DFT results

crystal; symmetry; method; remark; result
ZrSSe; P6_3mc; r²SCAN+rVV10; -; "unit-cell volume (6 atoms) 147.4 Å³; volume per atom 24.57 Å³"
Ca2Al3Se6; C2/m; PET-MAD-S 1.6 (machine-learned potential); -; unit-cell volume (Z = 2) 506.1 Å³
cubic Rb2SiF6; Fm-3m; PET-OMAD-S (machine-learned potential); -; unit-cell volume (Z = 4) 599.3 Å³
Cu2LaO4; I4_1/a; PBE; -; "unit-cell volume 346.1 Å³; number of formula units Z 4"
Zn4CuNi; P6/mmm; SevenNet-0 (machine-learned potential); -; "unit-cell volume 78.79 Å³; number of atoms in the cell 6"
AuK3RbICl2; Pm; PBEsol; -; "unit-cell volume (Z = 1) 288.7 Å³; volume per atom 36.09 Å³"
PuRhGa; P-62m; PBEsol; not the ground state; "unit-cell volume (Z = 3) 164.2 Å³; volume per atom 18.24 Å³"
Cs3Rb3Au2N12; C2/m; r²SCAN+rVV10; -; "unit-cell volume 880.0 Å³; number of formula units Z 2"
Sc3RuAg2; P4/mmm; PET-OMat-S (machine-learned potential); -; unit-cell volume (6 atoms) 114.2 Å³
Mg2AgGaTe3Se; Cm; r2SCAN; -; "unit-cell volume 486.5 Å³; number of formula units Z 2"
In2NiEu; Cmcm; r2SCAN; -; unit-cell volume (16 atoms) 354.1 Å³
CdMg2O3; P2/m; PBEsol; -; unit-cell volume (12 atoms) 129.3 Å³